Calculated properties

I8BrCl3 in P1 was studied in HSE06+D3(BJ), where its cell volume V equals 459.7 Å³, its number of formula units Z equals 1 and its volume per atom equals 38.31 Å³.

AcZnAsO in Cmcm was studied in HSE06, where its volume of the unit cell (16 atoms) equals 311.2 Å³.

CaMnGa3 in P4/mmm was studied in PBE, where its conventional cell volume (Z = 3) equals 282.0 Å³.

Within LDA, AgScF4 in P4/mmm is found to have a cell volume V of 95.53 Å³ and a number of formula units Z of 1.

Within MS-B86bl, ZrV2C2 in Immm is found to have a conventional cell volume (Z = 2) of 123.3 Å³.

Within PET-OMat-S (machine-learned potential), Hf3Zr3PdSb2 in P-62m is found to have a cell volume V of 195.0 Å³ and a number of formula units Z of 1.

Hg3TeS2 in Cc was studied in r2SCAN, where its unit cell volume equals 692.6 Å³, its number of formula units Z equals 4 and its volume per atom equals 28.86 Å³.

Zn3CdTe4 in P-43m was studied in SevenNet-0 (machine-learned potential), where its unit cell volume equals 249.1 Å³, its number of formula units Z equals 1 and its volume per atom equals 31.14 Å³.

BaO (barium monoxide) in P6_3/mmc was studied in r2SCAN+D3(BJ)-ATM, where its volume of the conventional unit cell (4 atoms) equals 98.63 Å³ and its volume per atom equals 24.66 Å³.

Within r2SCAN+U, NiAlO2 in R-3m is found to have a unit-cell volume (hexagonal axes) of 117.6 Å³ and a number of formula units Z of 3.

zinc rhodate spinel was studied in LDA, where its volume of the conventional unit cell (Z = 8) equals 596.8 Å³.

L12 PtNi3 was studied in MEAM (force field), where its volume of the conventional unit cell equals 47.83 Å³, its number of atoms in the cell equals 4 and its volume per atom equals 11.96 Å³.

La2MnSb4 in P-4m2 was studied in PET-OMat-S (machine-learned potential), where its unit-cell volume equals 204.3 Å³, its number of formula units Z equals 1 and its volume per atom equals 29.18 Å³.

Y4AsBiSb2 in Cmmm was studied in PBEsol, where its volume of the unit cell (16 atoms) equals 443.7 Å³.

Within HSE06, ScAlAs2S8 in P-4 is found to have a unit cell volume of 315.7 Å³, a number of atoms in the cell of 12 and a volume per atom of 26.31 Å³.

Within r2SCAN, Ba3InGe in Fmmm is found to have a volume of the conventional unit cell (Z = 8) of 1573 Å³.

Within r2SCAN+U, Fe2In3VO9 in P6_3mc is found to have a unit cell volume (30 atoms) of 355.8 Å³.

Within r2SCAN, LuThRu in Pnma is found to have a cell volume of 295.3 Å³ and a number of atoms in the cell of 12.

Within r2SCAN, Hf4MnAlB4 in P-6m2 is found to have a conventional cell volume (10 atoms) of 138.9 Å³ and a volume per atom of 13.89 Å³.

Mo3WSe12 in R-3 was studied in GAM, where its cell volume V (hexagonal axes, 48 atoms) equals 1121 Å³.

Pb7S5SeTe in R3m was studied in MACE-MPA-0 (machine-learned potential), where its cell volume (hexagonal axes) equals 1208 Å³ and its number of atoms in the cell equals 42.

TaFeGe in Pnma was studied in r2SCAN, where its cell volume V (Z = 4) equals 174.2 Å³.

Within r2SCAN, BaSr2In2O6 in I4/mmm is found to have a cell volume (22 atoms) of 362.8 Å³ and a volume per atom of 16.49 Å³.

Within r2SCAN+rVV10, KLiBa2Ge4Te in P-42m is found to have a cell volume (Z = 1) of 297.2 Å³.

Within PBEsol, Bi (elemental bismuth) in P6_3/mmc is found to have a unit cell volume (2 atoms) of 59.98 Å³.

Within PBE, Cd2Bi in P6/mmm is found to have a unit-cell volume (Z = 1) of 80.84 Å³ and a volume per atom of 26.95 Å³.

PbAl2HfO6 in R32 was studied in MACE-MPA-0 (machine-learned potential), where its unit cell volume (hexagonal axes, Z = 3) equals 326.0 Å³.

Within r2SCAN, Cs2MnF2Cl4 in I4/mmm is found to have a volume of the conventional unit cell of 499.8 Å³ and a number of atoms in the cell of 18.

Within r2SCAN, Sc8NiZn2 in C2/m is found to have a cell volume V of 456.5 Å³ and a number of formula units Z of 2.

Pd3Si in C2/m was studied in r2SCAN, where its volume of the conventional unit cell (16 atoms) equals 231.2 Å³.

Within r2SCAN+rVV10, NbRu3Ni2Al4 in Amm2 is found to have a unit cell volume (20 atoms) of 264.1 Å³ and a volume per atom of 13.20 Å³.

Mo5RuAl2 in P-4m2 was studied in SevenNet-0 (machine-learned potential), where its unit cell volume (Z = 1) equals 122.2 Å³ and its volume per atom equals 15.27 Å³.